Simulation summary

AM05 gives Al on the Fe site (site 2 of 3) in Fe5Ni7Pt4 (Pmmm, No. 47) (20% Al) an electronic DOS in a window of about ±0.4 eV centered on the Fermi energy of 0.912 states/eV per atom, a spin polarisation near the Fermi level of -52.08 %, a total magnetic moment per cell of 17.39 μ_B and a highest spin magnetic moment among all atomic sites of 3.031 μ_B.
r2SCAN + spin-orbit coupling predicts that holes in Ca2MgMoN4 (Pmn21, No. 31) has a peak relaxation-time-normalized power factor at 300 K of 7.4 ×10¹⁰ W/(m K² s), a peak relaxation-time-normalized power factor at 600 K of 16 ×10¹⁰ W/(m K² s) and a peak relaxation-time-normalized power factor at 900 K of 19 ×10¹⁰ W/(m K² s).
r2SCAN+rVV10 gives BrH2Ho (R-3m, No. 166) a volume of 15.2 Å3/atom.
r2SCAN with HSE06 band edges gives F on S's site in Rb2Cu2TiS4 (P42/mcm) (in the growth that favours it most) (remark: further charges may be stable) an energy of formation for net charge +1 with the electron chemical potential at the VBM of -0.03 eV, an energy of formation for net charge 0 with the electron chemical potential at the VBM of 1.54 eV and an energy of formation for net charge -1 with the electron chemical potential at the VBM of 4.84 eV.
HSE06 with spin-orbit coupling where it matters, at 300 K predicts that Al2GeMgTe3Zn (Pc, No. 7) (carriers: holes) has a m*_DOS,h (HSE06) of 0.47 m_0.
DFT (r2SCAN) gives BiO6Pt2 (P-31m, No. 162) a resistivity–mean free path product along the worst axis of 44.3 ×10⁻¹⁶ Ω m².
DFT (r2SCAN) predicts that SrAu12Al6 (R-3m) has an Im ε_inter at ħω = 3 eV of 5.8 and an Im ε_inter at ħω = 5 eV of 4.3.
DFT (r2SCAN) gives Rh2Y2Zn (C2/c, No. 15) an unscreened intraband plasma energy of 2.98 eV, a minimum unscreened plasma energy over polarizations of 2.82 eV, a position of the lowest plasmon resonance of 11.93 eV, an absorptance averaged over the solar spectrum in the opaque limit of 44 %, a T_lum (film thickness 10 nm) of 25 % and a width of the hyperbolic frequency range of 0.00 eV.
r2SCAN+rVV10 gives Ba3Sr3Sb2As4 (P-62m) a mean Bader atomic volume of barium of 30.9 Å3, a mean Bader atomic volume of strontium of 21.6 Å3, a mean Bader atomic volume of antimony of 50.4 Å3 and a mean Bader atomic volume of arsenic of 41.4 Å3.
DFT (r2SCAN) gives Co2GeHf (Fm-3m, No. 225) an occupation n_3d per Co atom of 7.9, a DOS-weighted average of E − EF over occupied Co 3d states of -2.17 eV, an occupation n_5d per Hf atom of 3.3, a DOS-weighted average of E − EF over occupied Hf 5d states of -3.16 eV, an occupation n_4s per Ge atom of 1.3 and a DOS-weighted average of E − EF over occupied Ge 4s states of -10.03 eV.
hybrid DFT (HSE06) predicts that a (110)-oriented surface of HLiTe (Pmc21, No. 26) (11.2 Å film) has an E_vac − E_VBM of 5.53 eV.
DFT (r2SCAN) predicts that a (100)-oriented surface of Ba3CaO4 (Amm2, No. 38) (outermost layer BaCaO2, subsurface Ba2O2, from the bulk band edges) has a conduction band minimum below the vacuum level of 0.71 eV.
r2SCAN+D3(BJ) predicts that MoS4W (Cm, No. 8) has a ΔHf of -1.02 eV/atom.
r2SCAN+rVV10 predicts that C7H7N5S (C2/c) has a hole eff. mass (5° from [10−1]) of 3.5 m_0, a hole effective mass at 20° from the normal to the bc plane of 11 m_0 and a hole effective mass along the b axis of 21 m_0.
r2SCAN+rVV10 gives I4/mcm W2B(001) on R-3 La4Ti3O12(10-14) (remark: this method failed a lab check: work of separation) a work of separation (WoS) of 1.60 J/m^2.
r2SCAN+rVV10 gives SrCa2N2 (P-3m1) a K0 of 72 GPa.
r2SCAN+U gives CaNiO4Y (I4mm, No. 107) an electronic DOS at the Fermi energy of 0.12 per eV per atom.
DFT (r2SCAN) gives Fr3IrH6 (Fm-3m) a volume of 20.0 Å3/atom.
r2SCAN+rVV10 gives PaRb3S6U2 (C2/m, No. 12) a plasma frequency of 1.04 eV, a root mean square (RMS) electron velocity on the Fermi surface of 1.52 ×10⁵ m/s, a resistivity–mean free path product (ρλ) of 81.7 ×10⁻¹⁶ Ω m², a min. plasma freq. of 0.13 eV, a maximum plasma energy ħω_p of 1.27 eV and a ρλ product along the best axis of 54.9 ×10⁻¹⁶ Ω m².
DFT (r2SCAN) gives ErH3O3 (P63/m, No. 176) a K0 of 89 GPa.
rVV10 gives A-La2O3 (+0.8% biaxial strain in the (10-10) plane) an E_strained − E_unstrained of 0.742 meV atom⁻¹ and an avg. in-plane stress (+ = tension) of 0.908 GPa.
r2SCAN + spin-orbit coupling gives MoO4Tl2 (C2, No. 5) a spin splitting of the valence band of 0.00 meV and a conduction band spin-splitting energy of 100 meV.
r2SCAN shifted to the HSE06 gap predicts that Cu2La3O8Y (P4mm, No. 99) has an ordinary-ray index of refraction at a wavelength of 589 nm of 2.64 and a n (E ∥ c, λ = 589 nm) of 2.00.
DFT (r2SCAN) gives recoil-free γ-ray resonance absorption by tin-119 in AgGeO5Sn (C2/c, No. 15) a Sn isomer shift δ (vs. CaSnO3 or SnO2) of 0.01 mm/s, a quadrupole splitting ΔEQ of Sn of -0.48 mm/s, a principal EFG component Vzz at the Sn site of 5.36 ×10²¹ V/m² and a Sn quadrupolar asymmetry parameter ηQ of 0.66.
DFT (r2SCAN) gives DyK2O6Pu (Fm-3m, No. 225) a total magnetization excluding 4f moments of 0.00 μB per formula unit.
DFT (r2SCAN) gives a (001)-oriented surface of B33 HfNi (outermost layer HfNi, subsurface HfNi) a work function φ of 4.03 eV.
DFT (r2SCAN) predicts that BMgPtRh2 (P4/mmm, No. 123) has a magnetization of 0.067 T and a DOS spin polarization at EF of 3 %.
r2SCAN+rVV10 predicts that face-centered cubic Pt(110) grown on tetragonal AgGaSe2(101), lattice match 3 has a minimum interfacial distance of 2.42 Å and an interfacial dipole energy of 0.508 eV.
DFT (r2SCAN) predicts that CuFO3Ru (P-1, No. 2) has a paramagnetic Curie–Weiss temperature of -303 K.
DFT (PBEsol) gives C4SiTaTi2 (P3m1, No. 156) a ΔHf of -0.08 eV/atom.
DFT (r2SCAN) predicts that B2 PtSc (Pm-3m, No. 221) has an average energy of a set of vacancies of 0.94 eV.
hybrid DFT (HSE06) predicts that Li on the Be site in BeK4P2 (R-3m, No. 166) (remark: further charges may be stable) has an E(0/-) - E_VBM of 0.77 eV and an E_CBM - E(0/-) of 1.12 eV.